Cs2CaI2Cl2 (I4/mmm) by r2SCAN+D3(BJ) → directional harmonic mean hole mass ⟨1/mh*⟩⁻¹ 1.216 m0, maximum phonon frequency at Γ (simulation cell) 253.4 cm^-1
Mg4 O8 Si1 Sn1 (#156) by GLLB-SC → directional harmonic mean hole mass ⟨1/mh*⟩⁻¹ 7.721 m0
Br3 Cl1 Cs2 Pd1 (#38) by PBEsol+SOC → directional harmonic mean hole mass ⟨1/mh*⟩⁻¹ 3.282 m0
Br2 Cl4 Cs1 Rb1 (#166) by LDA → directional harmonic mean hole mass ⟨1/mh*⟩⁻¹ 1.386 m0